DFT results

r2SCAN meta-GGA run on MgBe2P2O8 in P-3, #147 finished: unit cell volume = 128.8 Å³, number of atoms in the cell = 13
r2SCAN meta-GGA run on Ti5NbC6 in C2/m, #12 finished: unit cell volume (Z = 2) = 247.9 Å³
r2SCAN+rVV10 run on GaInS3 in P6_1, #169 finished: volume of the conventional unit cell (30 atoms) = 698.4 Å³
r2SCAN+U run on Mn2MoF7 in P-1 finished: conventional cell volume (Z = 1) = 132.9 Å³
r2SCAN meta-GGA run on PdHf2 in I4/mcm, #140 finished: unit cell volume (Z = 4) = 234.3 Å³, volume per atom = 19.53 Å³
r2SCAN meta-GGA run on AlAg8 in I4/mmm, #139 finished: unit cell volume = 306.3 Å³, number of formula units Z = 2
BEEF-vdW run on Cu8NiTi3 in P-3m1, #164 finished: cell volume V = 159.9 Å³, number of formula units Z = 1, volume per atom = 13.32 Å³
DFT (PBEsol) run on Mg3CdTe4 in Pmm2, #25 finished: volume of the conventional unit cell = 268.5 Å³, number of formula units Z = 1, volume per atom = 33.56 Å³
HSE06 hybrid DFT run on TiNi in P2_1/m, #11 finished: unit cell volume (Z = 2) = 53.71 Å³
AM05 run on Ca2GeO4 in Pbam finished: unit-cell volume = 165.5 Å³, number of formula units Z = 2
DFT-LDA run on AlFeMn in P4/nmm, #129 (remark: doubtful) finished: unit cell volume = 65.46 Å³, number of atoms in the cell = 6
r2SCAN meta-GGA run on alpha-diplatinum silicide finished: unit cell volume = 92.69 Å³, number of formula units Z = 2
r2SCAN meta-GGA run on MoNbSr2O6 in P4/mmm, #123 finished: cell volume V = 129.9 Å³, number of formula units Z = 1
PET-OMat-S (machine-learned potential) run on GeBi2S2Te2 in Pmm2, #25 finished: volume of the conventional unit cell (14 atoms) = 452.3 Å³, volume per atom = 32.31 Å³
r2SCAN+rVV10 run on ordered SiTe0.5S0.5 in P1, #1 finished: cell volume (16 atoms) = 416.8 Å³, volume per atom = 26.05 Å³
HSE06 hybrid DFT run on AuYOSe in P4/nmm, #129 finished: cell volume V = 145.6 Å³, number of atoms in the cell = 8, volume per atom = 18.20 Å³